Within DFT-HSE06, tetragonal CaZnSi2P4 [No. 82] is found to have a unit-cell volume of 340.6 Å³ and a number of atoms in the cell of 16.
IrO2 [P42/mnm] was studied in SevenNet-l3i5 (machine-learned potential), where its conventional cell volume equals 65.89 Å³ and its number of atoms in the cell equals 6.